First-principles data

* Sr6CdZrB6O18 (space group R-3): r2SCAN meta-GGA total spin moment per formula unit 0.00 μB
* Ga4Au6La (space group P-6m2): r2SCAN meta-GGA net moment 0.00 μB/formula unit
* TmMgAu2 (space group Fm-3m): r2SCAN meta-GGA (remark: 4f moments left out) total magnetic moment per formula unit 0.00 μB
* Ta2VO6 (space group P42/mnm): EV93 (remark: not the ground state) total spin moment 3.00 μB/formula unit
* GdNi2O4 (space group Fd-3m): r2SCAN meta-GGA net moment per formula unit 10.00 μB
* BaMgMnF7 (space group P21/c): r2SCAN+U total spin moment 4.0 μB per formula unit
* Al3BS6 (space group P63): HSEsol magnetic moment per formula unit 0.00 μB
* CsFe2O3 (space group C2/m): PBE+U (remark: another spin order may be lower) magnetic moment per formula unit 1.00 μB
* Co2BiO6 (space group P-31m): r2SCAN+rVV10 total magnetic moment 1.23 μB per formula unit
* zinc metaborate (space group Pna21): r2SCAN meta-GGA magnetic moment 0.00 μB/formula unit
* Ga2Co2Th (space group I4/mmm): r2SCAN meta-GGA net moment per formula unit 0.00 μB
* ZrRh2NiO6 (space group R3): r2SCAN meta-GGA magnetic moment 2.0 μB/formula unit